Sr2Pd4CuP3 (space group #115) by r²SCAN => energy above hull 90 meV/atom, cohesive energy 4.18 eV/atom, states at Fermi level 0.48 per eV per atom, unenhanced Sommerfeld coefficient 11.3 mJ/(mol K²), density 7.00 g/cm³
Mg2Rh2IrZn5 (space group #127) by r²SCAN => energy above hull 84 meV/atom, cohesive energy 3.21 eV/atom, states at Fermi level 0.48 per eV per atom, unenhanced Sommerfeld coefficient 11.2 mJ/(mol K²), density 8.50 g/cm³, formation energy with spin-orbit coupling -0.331 eV/atom
BaCaNi (space group #11) by r2SCAN+rVV10 => energy above hull 67 meV/atom, cohesive energy 3.11 eV/atom, states at Fermi level 0.57 per eV per atom, unenhanced Sommerfeld coefficient 4.02 mJ/(mol K²), density 3.79 g/cm³
Ba6NiAu2 (space group #58) by r²SCAN => energy above hull 35 meV/atom, cohesive energy 2.99 eV/atom, states at Fermi level 0.63 per eV per atom, unenhanced Sommerfeld coefficient 13.32 mJ/(mol K²), density 5.01 g/cm³, formation energy with spin-orbit coupling -0.349 eV/atom
BaMgAu2Si2 (space group #164) by r²SCAN => energy above hull 51 meV/atom, cohesive energy 3.84 eV/atom, states at Fermi level 0.43 per eV per atom, unenhanced Sommerfeld coefficient 6.06 mJ/(mol K²), density 7.83 g/cm³, formation energy with spin-orbit coupling -0.546 eV/atom
ZnPt2O6 (space group #162) by r²SCAN => energy above hull 124 meV/atom, cohesive energy 3.99 eV/atom, states at Fermi level 0.32 per eV per atom, unenhanced Sommerfeld coefficient 6.93 mJ/(mol K²), density 9.29 g/cm³, formation energy with spin-orbit coupling -0.697 eV/atom
Ba8Sn2Bi (space group #12) by r²SCAN => energy above hull 59 meV/atom, cohesive energy 2.92 eV/atom, states at Fermi level 0.30 per eV per atom, unenhanced Sommerfeld coefficient 7.7 mJ/(mol K²), density 4.80 g/cm³, formation energy with spin-orbit coupling -0.635 eV/atom
Ni3Pt (space group #63) by r²SCAN => energy above hull 76 meV/atom, cohesive energy 4.92 eV/atom, states at Fermi level 1.11 per eV per atom, unenhanced Sommerfeld coefficient 10.44 mJ/(mol K²), density 12.87 g/cm³, formation energy with spin-orbit coupling -0.013 eV/atom
La2CoGe (space group #11) by r²SCAN => energy above hull 170 meV/atom, cohesive energy 4.54 eV/atom, states at Fermi level 0.67 per eV per atom, unenhanced Sommerfeld coefficient 6.32 mJ/(mol K²), density 6.55 g/cm³
CuPd2Te4 (space group #12) by r²SCAN => energy above hull 49 meV/atom, cohesive energy 3.26 eV/atom, states at Fermi level 0.57 per eV per atom, unenhanced Sommerfeld coefficient 9.38 mJ/(mol K²), density 8.08 g/cm³, formation energy with spin-orbit coupling -0.230 eV/atom
Cu3AlS4 (space group #121) by r²SCAN => energy above hull 11 meV/atom, cohesive energy 4.02 eV/atom, states at Fermi level 0.80 per eV per atom, unenhanced Sommerfeld coefficient 15.04 mJ/(mol K²), density 4.01 g/cm³
ScMg2Sn (space group #123) by r²SCAN => energy above hull 0.0 meV/atom, cohesive energy 3.08 eV/atom, states at Fermi level 0.35 per eV per atom, unenhanced Sommerfeld coefficient 3.28 mJ/(mol K²), density 4.07 g/cm³, formation energy with spin-orbit coupling -0.404 eV/atom
Lu2Ir3Si5 (space group #72) by r²SCAN => energy above hull 0.0 meV/atom, cohesive energy 6.32 eV/atom, states at Fermi level 0.31 per eV per atom, unenhanced Sommerfeld coefficient 7.2 mJ/(mol K²), density 10.99 g/cm³, formation energy with spin-orbit coupling -0.977 eV/atom
CrNi6Rh (space group #187) by r²SCAN => energy above hull 73 meV/atom, cohesive energy 4.57 eV/atom, states at Fermi level 1.05 per eV per atom, unenhanced Sommerfeld coefficient 19.76 mJ/(mol K²), density 9.23 g/cm³
filled skutterudite EuOs4Sb12 by r2SCAN+rVV10 => energy above hull 0.0 meV/atom, cohesive energy 4.35 eV/atom, states at Fermi level 0.78 per eV per atom, unenhanced Sommerfeld coefficient 31.1 mJ/(mol K²), density 9.69 g/cm³, formation energy with spin-orbit coupling -0.206 eV/atom; vs experiment: Sommerfeld coefficient = 135 mJ/(mol K²) (filled skutterudite)
Pd13Ag3 (space group #38) by r²SCAN => energy above hull 15 meV/atom, cohesive energy 3.88 eV/atom, states at Fermi level 1.21 per eV per atom, unenhanced Sommerfeld coefficient 45.4 mJ/(mol K²), density 11.55 g/cm³